Calculated properties

Calculations on Pt7 Sb1 (space group Fm-3m, no. 225) with PBEsol + spin-orbit coupling yield a phonon energy at which the cumulative resistivity at 77 K reaches 50% of its total of 8.5 meV.
With r2SCAN+rVV10, we obtain for Ru (10-11) (P6_3/mmc) on top of BN (110) (F-43m) (remark: this method failed a lab check: work of separation) a work of interfacial separation of 2.55 J m-2.
With DFT-r2SCAN, we obtain for RhZnGa4 (space group I4/mcm) a ρλ product along the least favorable axis of 13.8 ×10⁻¹⁶ Ω m².
With r2SCAN+U, we obtain for Cr1 F6 Ni1 Tl2 (space group I4/mmm, no. 139) an average spin moment ms per Ni site including the moments it induces of 2 Bohr magnetons and an average spin moment ms per Cr site including the moments it induces of 4 Bohr magnetons.
With DFT-r2SCAN, we obtain for Fr2 Hf1 O12 Te3 (space group R-3m, no. 166) an effective mass of electrons in the (001) plane of 0.43 m_0 and a me* along c of 0.38 m_0.
With DFT-r2SCAN, we obtain for CaScZrPt2 (space group I-4m2) a shortest Pt–Pt distance of 2.60 Å, a nearest-neighbour bond length d(Sc–Pt) of 2.70 Å, a nearest-neighbour bond length d(Zr–Pt) of 2.70 Å and a nearest-neighbour bond length d(Ca–Pt) of 3.47 Å.
Calculations on holes in As2 Ge2 Te5 (space group P-3m1, no. 164) with HSE06 + spin-orbit coupling yield a maximum power factor per unit relaxation time (PF/τ) at 300 K of 34 ×10¹⁰ W/(m K² s), a maximum power factor per unit relaxation time (PF/τ) at 600 K of 68 ×10¹⁰ W/(m K² s) and a maximum power factor per unit relaxation time (PF/τ) at 900 K of 85 ×10¹⁰ W/(m K² s).
With r2SCAN+rVV10 shifted to the HSE06 gap, we obtain for Cu1 K1 Se3 U1 (space group Cmcm, no. 63) a refractive index extrapolated to infinite wavelength of 2.45, an ε∞ of 5.99, a n(589 nm) of 2.71, a double refraction at long wavelengths of 0.343, a birefringence (λ = 589 nm) of 0.618 and a direct absorption edge (α = 1 μm⁻¹) of 2.31 eV.
Calculations on Be1 Ga4 Mn1 Se8 (space group P-4, no. 81) with DFT-r2SCAN yield an avg. Bader charge (Be) of 1.63 e, an avg. Bader charge (Mn) of 1.11 e, an avg. Bader charge (Ga) of 1.08 e and an avg. Bader charge (Se) of -0.88 e.
With DFT-HSE06, we obtain for Na1 Sb1 (space group P2_1/c, no. 14) a computed Eg of 0.90 eV. In experiments on Na1 Sb1 (P21/c), the band gap is 0.82 eV.
Calculations on Ge7 Ti4 Zn1 (space group I-4m2, no. 119) with DFT-r2SCAN yield an average interband dielectric loss factor ε″ over the 800–2500 nm band of 34.
Calculations on Sb1 Se3 V1 (space group Pnma, no. 62) with r2SCAN+rVV10 shifted to the HSE06 gap yield a computed absorption onset energy minus bandgap of 0.21 eV, a direct absorption edge (α = 10 μm⁻¹) of 1.45 eV, an α at 589 nm (direct transitions only) of 16 per μm and a theoretical maximum power conversion efficiency of a 0.5 μm thick solar cell from direct absorption of 22.6 %.
Calculations on Mn1 O6 Pt1 Te1 (space group P-31c, no. 163) with DFT-HSE06 yield a computed Eg of 3.48 eV.
Calculations on Mg1 O6 V2 (space group C2/m, no. 12) with DFT-r2SCAN yield a wavenumber of the lowest-lying optical phonon at the Brillouin zone centre (negative if imaginary) of 108.8 1/cm.
With DFT-PBEsol, we obtain for Al3 As3 Ga1 Sb1 (space group Cm, no. 8) (-1% equibiaxial strain in (100)) an average volume per atom of 23.9 Å^3/atom.
Calculations on TaBO4 (space group I41/amd) with DFT-r2SCAN yield an energy above hull (E_hull) of 0.0 meV atom⁻¹, a cohesive energy per atom of 7.18 eV per atom, a crystal density of 8.00 g/cm3 and a ΔEf with SOC of -2.927 eV per atom. In experiments on it, the density is 7.86 g/cm³ (behierite).
With DFT-r2SCAN, we obtain for Au2 Ca2 Zn3 (space group C2/m, no. 12) a L* value of 86, a redness (a*) of 1, a color parameter b* of 0.00 and a CIE 1976 a,b chroma of 1.
Calculations on Ca2Ag3AuGa4 (space group P-4m2) with DFT-r2SCAN yield a plasma frequency ωp of 5.79 eV, an rms electron group velocity at EF of 7.82 ×10⁵ m/s, a ρ0 × λ of 12.0 ×10⁻¹⁶ Ω m², an ωp,min of 4.14 eV, a Drude plasma energy (maximum over directions) of 6.46 eV and a ρ × λ (best axis) of 9.61 ×10⁻¹⁶ Ω m².
Calculations on F6 Hg1 K2 Rb1 (space group P2_1/c, no. 14) with DFT-r2SCAN yield an avg. Bader charge (Rb) of 0.91 e, an avg. Bader charge (K) of 0.90 e, an avg. Bader charge (Hg) of 1.59 e and an avg. Bader charge (F) of -0.72 e.
Calculations on amorphous Zr79La21 oxynitride with 11% N with r2SCAN+rVV10 (remark: a learned potential made the glass) yield a volumetric mass density of 5.67 g/cm3.
With derived from AMSET without the carriers' screening of phonons (r2SCAN's bands fitted to HSE06's, with spin-orbit coupling), and from the phonons' Boltzmann equation (r2SCAN), we obtain for ilmenite-type CuVO3 (space group R-3, no. 148) a peak p-type ZT at 600 K with the lattice thermal conductivity scaled from 300 K of 0.27.
Calculations on Cl8 Fe2 Sn1 Tl1 (space group P1, no. 1) with r2SCAN+U+rVV10 yield an avg. Bader charge (Tl) of 0.81 e, an avg. Bader charge (Fe) of 1.47 e, an avg. Bader charge (Sn) of 1.34 e and an avg. Bader charge (Cl) of -0.63 e.
Calculations on SrNi(SO4)2 (space group R-3) with DFT-HSE06 yield a computed Eg of 5.83 eV.
With DFT-HSE06, we obtain for Sc2CH2 (space group P-3m1) (+1% biaxial strain in the (0001) plane, other dimensions held) a wavenumber of the lowest-lying optical phonon at the Brillouin zone centre (negative if imaginary) of 211.8 1/cm.